1. Rb2CeI4Br2 (C2/m, monoclinic): r²SCAN+rVV10 volume of the conventional unit cell 735.1 Å³, number of formula units Z 2
2. Ti2InN MAX phase: DFT-LDA cell volume V 109.0 Å³, number of atoms in the cell 8
3. LiOsF6 (R-3, rhombohedral): SevenNet-0 (machine-learned potential) conventional cell volume (hexagonal axes, 24 atoms) 340.1 Å³
4. Bi4Se4ICl3 (Cm, monoclinic): PET-MAD-S 1.6+D3(BJ) (machine-learned potential) volume of the unit cell 745.8 Å³, number of formula units Z 2
5. VMnSe2 (P-4m2, tetragonal): rVV10 volume of the conventional unit cell (4 atoms) 80.35 Å³
6. YAl5N6 (P2/m, monoclinic): DFT (PBEsol) unit-cell volume 112.7 Å³, number of formula units Z 1
7. SrY2F8 (C2/m, monoclinic): r2SCAN meta-GGA unit cell volume (Z = 2) 290.2 Å³
8. AuGa (Pnma): HSE06 hybrid DFT (remark: doubtful: it relaxed to a cell whose proportions differ from the given one's by over 8%) unit cell volume 141.7 Å³, number of atoms in the cell 8, volume per atom 17.71 Å³
9. InGa2Sb3 (Pmm2): PET-MAD-S 1.6 (machine-learned potential) volume of the conventional unit cell 370.7 Å³, number of atoms in the cell 12
10. CsCl-type caesium iodide: r²SCAN+D3(BJ) unit-cell volume (2 atoms) 95.26 Å³
11. Au6In5Bi (R32, rhombohedral): HSE06 hybrid DFT unit cell volume (hexagonal axes) 828.8 Å³, number of formula units Z 3
12. Sr5Mg2In (Pbam, orthorhombic): r2SCAN meta-GGA cell volume V 648.0 Å³, number of atoms in the cell 16
13. MnPd8 (I4/mmm, tetragonal): r2SCAN meta-GGA conventional cell volume 268.3 Å³, number of atoms in the cell 18
14. Pb2Ag2Bi2Se3S3 (Pm, monoclinic): DFT (PBEsol) volume of the unit cell 298.7 Å³, number of formula units Z 1
15. Au4Se4BrCl3 (P1): rVV10 unit cell volume 329.6 Å³, number of atoms in the cell 12
16. Sc3InS6 (R3, rhombohedral): MS1 volume of the unit cell (hexagonal axes, 30 atoms) 655.6 Å³
17. Na4Zn2CS2 (P4/mmm, tetragonal): DFT (PBE) conventional cell volume (9 atoms) 170.8 Å³
18. Pt3CuAl2 (P4/mmm, tetragonal): MACE-MPA-0 (machine-learned potential) unit-cell volume (Z = 1) 86.10 Å³, volume per atom 14.35 Å³
19. CsTaI3 (P6_3/mmc, hexagonal): PET-MAD-S 1.6 (machine-learned potential) unit cell volume 379.9 Å³, number of formula units Z 2
20. BaLaNO (Pca2_1, orthorhombic): r²SCAN+D3(BJ) (remark: doubtful: it relaxed to a cell whose proportions differ from the given one's by over 8%) unit-cell volume 369.6 Å³, number of formula units Z 4
21. Pb3Zr2TiO9 (Pm): LDA+U unit cell volume (15 atoms) 202.3 Å³
22. Rb2AgBr3 (Pnma, orthorhombic): HSEsol volume of the conventional unit cell 817.0 Å³, number of atoms in the cell 24, volume per atom 34.04 Å³
23. CsNiO2 (C2/c, monoclinic): r2SCAN meta-GGA conventional cell volume 350.4 Å³, number of atoms in the cell 16, volume per atom 21.90 Å³
24. Pb2TeS (Cm, monoclinic): DFT-LDA volume of the conventional unit cell 694.7 Å³, number of formula units Z 6, volume per atom 28.94 Å³
25. Au2Ag2Ga (C2/c, monoclinic): r2SCAN meta-GGA unit cell volume (20 atoms) 344.3 Å³
26. Zn4SSeTe2 (P-42m): r2SCAN meta-GGA unit cell volume 197.3 Å³, number of formula units Z 1
27. PtCo4Pd (P2/m, monoclinic): r2SCAN meta-GGA unit cell volume 74.72 Å³, number of atoms in the cell 6
28. NaLaZr2O6 (Imm2): DFT (PBEsol) volume of the unit cell 266.4 Å³, number of atoms in the cell 20
29. ZrNiGa (P-62m, hexagonal): PET-OMat-S (machine-learned potential) conventional cell volume (9 atoms) 142.3 Å³, volume per atom 15.81 Å³
30. LaPdGa2Si (I4mm, tetragonal): DFT (PBEsol) unit cell volume (Z = 2) 189.5 Å³, volume per atom 18.95 Å³
31. Cs2Sn2BrCl5 (I4/mmm): SevenNet-0 (machine-learned potential) unit-cell volume 733.3 Å³, number of atoms in the cell 20
32. Ba4RhAg (C2/c): r2SCAN meta-GGA volume of the conventional unit cell (24 atoms) 993.1 Å³